First-principles data

At the r2SCAN with HSE06 band edges level, a copper-on-potassium antisite defect in KCu4AsS4 (space group P21, No. 4) (remark: further charges may be stable) shows a zero-phonon transition energy for hole capture by the q = -2 defect of 1.61 eV, a Franck–Condon relaxation energy on hole trapping by the -2 charge state of 0.32 eV, a mean phonon energy of the q → q + 1 hole-capture transition with q = -2 of 14 meV, a Huang–Rhys factor (lower bound) for hole capture in the -2 charge state of 23.0, a classical hole capture barrier (q = -2) of 1.32 eV and a vertical emission energy for radiative hole capture by the -2 state of 1.29 eV.